Calculated properties

| Compound | Space group | Theory | Result |
|---|---|---|---|
| Al₃PdSc₄ | P4/mmm | r²SCAN | electron occupation of the 3d subshell per scandium atom 1.9; Sc 3d-band center vs. EF (occupied states) -2.02 eV; electron occupation of the 4d subshell per palladium atom 9.2; Pd 4d-band center vs. EF (occupied states) -3.73 eV; electron occupation of the 3p subshell per aluminum atom 2.4; Al 3p-band center vs. EF (occupied states) -2.70 eV |
| Ru₃Y₃Ge₂Si | P6̄2m | r²SCAN | electron occupation of the 4p subshell per germanium atom 3.0; Ge 4p-band center vs. EF (occupied states) -2.38 eV; electron occupation of the 3p subshell per silicon atom 2.7; Si 3p-band center vs. EF (occupied states) -3.73 eV |